Computed values

## MoBa3O6 in R-3, #148
PET-MAD-S 1.6+D3(BJ) (machine-learned potential) results
cell volume V (hexagonal axes): 1089 Å³
number of atoms in the cell: 60

## CrZrSb in Pnma, #62
MACE-MPA-0 (machine-learned potential) results
cell volume V: 236.8 Å³
number of formula units Z: 4

## SrCa2Te3 in P-3m1
r2SCAN results
cell volume V: 205.7 Å³
number of atoms in the cell: 6

## IrZrSb in F-43m, #216
HSE06 results
cell volume V (12 atoms): 250.2 Å³